Computed values

Within r2SCAN+rVV10, Fm-3m Au(111) on R-3m B6P(0001), fit 3 is found to have a shortest interfacial contact distance of 2.10 Å and an interfacial dipole of 0.0590 eV. Within r²SCAN, Hf3RhC [Cmcm] is found to have an interband ε2 at 3 eV of 11 and an interband ε2 at 5 eV of 9.4. Within HSE12s+SOC, W2Ag2CuAl3 [P4mm, #99] is found to have a density of states N(E) averaged over approximately EF ± 0.2 eV of 0.356 states/eV per atom. Within Stillinger-Weber (force field), ordered Hg0.75Zn0.25S0.75Te0.25 [R3m, #160] is found to have a lowest q = 0 optical phonon frequency ν_opt (minus sign if imaginary) of 66.80 cm-1. Within TASK, Al3P2Bi [P-4m2, #115] is found to have a hole effective mass mh* harmonically averaged over directions of 0.339 m_e. Within r2SCAN+U, the (0001) surface of Ba2MnB6O12 [R-3] (ending in Ba over B3O6) is found to have an outward displacement of the outermost Ba atoms relative to the slab centre of -0.52 Å. an orthorhombic KCuO2(010)/tetragonal CuInSe2(110) heterostructure was studied in r2SCAN+rVV10 with HSE06 band edges, where its hole barrier from KCuO2 into CuInSe2 equals 0.00 eV and its electron barrier from CuInSe2 into KCuO2 equals 2.20 eV. antifluorite Na2Se was studied in r2SCAN+rVV10 and r2SCAN, where its frequency of the most intense IR-active phonon equals 168 cm-1, its intensity of the strongest IR band equals 362 km/mol, its total IR intensity equals 362 km/mol and its highest longitudinal-optic (LO) polar mode frequency equals 225 cm-1. The Mg(Sc) defect in CuScS2 [P3m1, #156] was studied in HSE06, where its acceptor ionization energy (0/−1) equals 0.03 eV and its acceptor level (0/−1) below Ec equals 1.86 eV. Within r²SCAN, In3BN4 [P-43m, #215] is found to have an atomic volume of 12.5 Å³ per atom. CsRbNaIrCl6 [F-43m, #216] was studied in PBEsol, where its conduction-band effective mass equals 0.63 m_e. Within r2SCAN+rVV10, CaLa2HfAs4 [P2/m, #10] is found to have a stiffness coefficient c44 of 61.7 GPa, a stiffness coefficient c55 of 61.3 GPa, a stiffness coefficient c66 of 49.4 GPa, a stiffness coefficient c15 of -21.3 GPa, a stiffness coefficient c25 of 20.5 GPa and a stiffness coefficient c35 of -2.8 GPa. Within r²SCAN, La5Au2Si2 [Cmce, #64] is found to have an interband ε2 at 0.5 eV of 84, an interband ε2 at 0.75 eV of 52, an interband ε2 at 1 eV of 33, an interband ε2 at 1.25 eV of 23, an interband ε2 at 1.5 eV of 19 and an interband ε2 at 2 eV of 14. The Ba(Zr) defect in Ba2Zr7O16 [R-3, #148] (Wyckoff position 18f (0.0, 0.37, 0.88)) was studied in r2SCAN with HSE06 band edges (remark: further charges may be stable), where its ZPL of the conduction-band-to-defect transition (initial charge state -1) equals 3.85 eV, its Franck-Condon shift dFC for capture of an electron by a center of charge -1 equals 1.43 eV, its average phonon energy for electron capture in charge state -1 equals 56 meV, its lower-bound Huang-Rhys factor for capture of an electron by the defect with charge -1 equals 25.5, its classical CC-diagram barrier to nonradiative electron trapping by a defect of charge -1 equals 1.01 eV and its PL peak position for radiative electron capture by the -1 charge state equals 2.41 eV. Within r²SCAN, Ti6Ni5Rh [C2/m, #12] is found to have a rhodium site moment of -0.07 μ_B. Electrons in Bi5CuS8 [C2] was studied in r2SCAN+SOC (remark: The undoped crystal's own electrons and holes change the coefficient by 10 μV/K or more up to 10¹⁹ per cm³ at 300 K, up to 10²⁰ at 600 K and up to 10²⁰ at 900 K, and the second set's often at heavier doping and lower temperature too. Those values hang on the overlap, and on giving electrons and holes the same relaxation time. r2SCAN can close a real gap. HSE06 gives these bands a gap of 0.32 eV), where its Seebeck coefficient (1e+18 cm⁻³ doping, 600 K) equals -22 uV/K, its Seebeck coefficient (1e+19 cm⁻³ doping, 600 K) equals -32 uV/K and its Seebeck coefficient (1e+20 cm⁻³ doping, 600 K) equals -75 uV/K. The Cl(O) defect in YP5O14 [C2/c, #15] (Wyckoff position 8f (0.08, 0.07, 0.09)) was studied in HSE06, where its transition level (+1/−1) above Ev equals 4.16 eV and its transition level (+1/−1) below Ec equals 3.33 eV. MnNi4Cu3 [P4/mmm, #123] was studied in PET-OMat-S (machine-learned potential), where its ΔEf equals -0.02 eV atom⁻¹. Within HSE12s, Ta5C3Sb2 [R-3m, #166] is found to have a density of states N(E) averaged over approximately EF ± 0.2 eV of 0.438 states/eV per atom. Within r²SCAN, a crystalline Mo3HfN4 gate on Al2O3, with 2 O/nm² at the interface (remark: a learned potential made the glass; this method failed its lab check) is found to have an effective gate work function φm,eff of 4.606 eV. Within r²SCAN, the (210) face of Heusler Fe2TiGa (remark: perhaps lowered by a distortion) is found to have a surface energy γ of 1.86 J/m². NiFe2Te2 [Ibam, #72] was studied in HSE06, where its computed VBM–CBM gap equals 0.43 eV. Holes in the valence band of CuMgVO4 [Cmcm, #63] was studied in r2SCAN+SOC (remark: The undoped crystal's own electrons and holes change the coefficient by 10 μV/K or more up to 10¹⁸ per cm³ at 900 K, and the second set's often at heavier doping and lower temperature too. Those values hang on the gap, and on giving electrons and holes the same relaxation time. r2SCAN usually makes a gap too narrow. HSE06 gives these bands a gap of 2.62 eV), where its Seebeck coefficient (1e+18 cm⁻³ doping, 900 K) equals 669 uV/K, its Seebeck coefficient (1e+19 cm⁻³ doping, 900 K) equals 660 uV/K, its Seebeck coefficient (1e+20 cm⁻³ doping, 900 K) equals 465 uV/K and its Seebeck coefficient (1e+21 cm⁻³ doping, 900 K) equals 266 uV/K. RuOs3P8 [P2/m] was studied in r²SCAN, where its mass per unit volume equals 8.64 g cm⁻³, its energy above the convex hull of competing phases equals -1 meV atom⁻¹ and its cohesive energy per atom equals 5.44 eV atom⁻¹. Within r²SCAN, AlTaO4 [Pbcn, #60] is found to have a 1D u_rms(Al) at 0 K of 0.042 Å, a 1D u_rms(Ta) at 0 K of 0.026 Å and a 1D u_rms(O) at 0 K of 0.050 Å. Sr2CaPd3Sb4 [P-4m2, #115] was studied in r2SCAN+rVV10, where its Pd–Sb nearest-neighbor distance equals 2.67 Å, its Ca–Sb nearest-neighbor distance equals 2.97 Å and its Sr–Sb nearest-neighbor distance equals 3.51 Å. Within r²SCAN, the (130) face of BaAgIn4 [Cmcm, #63] is found to have a workfunction of 3.82 eV. Within r²SCAN, Ca2WN3 [P-1] (at 300 K) is found to have a third- to second-order force ratio F3/F2 in percent at classical thermal displacements of 15, a 4ph percentage of the scattering rate of heat-carrying modes of 9 and a percentage contribution of tunneling to thermal conductivity of 12. Within r2SCAN, for the best-conducting or the mean polarisation, Zr5Sn3O [P63/mcm] (remark: above a zero of ε1 at 1.12 eV that is too damped to count) is found to have a lowest plasmon excitation energy (polarization-averaged or polarized along the best-conducting direction) of 16.17 eV. Within r²SCAN, MgIrCu [Imma, #74] is found to have a L* value of 79, a CIELAB a* of 1, a yellowness (b*) of 0.00 and a C* (CIELAB color) of 1. Within r2SCAN+U, SrMoSbO6 [P-31c] is found to have a mh* (ab plane) of 3.7 m_e. Within EV93, GaAl2P3 [P3m1, #156] (at 1 GPa) is found to have a computed Eg^dir of 2.609 eV.